DFT results

formula, symmetry, theory, cell volume [Å³], number of formula units Z, volume per atom [Å³]
tetragonal Ba₃Lu₂O₇, I4/mmm, PET-MAD-S 1.6 (machine-learned potential), 399.7, 2, 16.65